Calculated properties

When tetragonal In2Mg6Sr (space group P4/mmm) is calculated with r2SCAN, the energy width ΔE of the hyperbolic window is 0.00 eV and the mean imaginary dielectric constant ε₂ due to interband transitions at wavelengths of 800 to 2500 nm is 44.
We ran r2SCAN on Sc6TiIn5 (space group Cmmm) and found that its logarithmic derivative of the magnetic moment with respect to volume is 0.56 and its bulk modulus is 74.4 GPa.
We ran r²SCAN+rVV10 on ilmenite-type TiSnO3 (space group R-3) and found that its net spin moment is 0.00 μB per atom.
When K vacancy in K3BAs2 (space group C2/c) (site 4e at 0 0.15 0.25, in the growth that favours it most) is calculated with r²SCAN+rVV10 with HSE06 band edges (remark: further charges may be stable), the energy of formation for net charge 0 with the electron chemical potential at the VBM is 1.91 eV and the energy of formation for net charge -1 with the electron chemical potential at the VBM is 1.98 eV.
We ran r2SCAN on cubic Sr3BaF8 (space group Pm-3m) and found that its 11 component of the elastic stiffness tensor in Voigt notation is 117 GPa, its 12 component of the elastic stiffness tensor in Voigt notation is 46.9 GPa and its 44 component of the elastic stiffness tensor in Voigt notation is 30.5 GPa.
When monoclinic MoO3 (space group Pc) is calculated with r²SCAN+rVV10, the upper bound on the polarization switching barrier is 50.4 meV/atom, the potential-well depth of the polar phase (upper limit) is -38.3 meV/atom, the upper limit of the intrinsic coercive field is 24.9 MV/cm and the energy of the nonpolar reference structure relative to the polar phase is 50.4 meV/atom.
When trigonal Zr2Y3N4 (space group P-3m1) is calculated with r²SCAN+rVV10, the Y 4d partial density of states at the Fermi level per eV per Y atom is 0.30, the Zr 4d partial density of states at the Fermi level per eV per Zr atom is 0.37 and the N 2p partial density of states at the Fermi level per eV per N atom is 0.054.
We ran PBEsol on a (100) slab of tetragonal TlCs2Cl5 (space group I4mm) (11.6 Å thick layer) and found that its surface ionisation energy is 7.21 eV.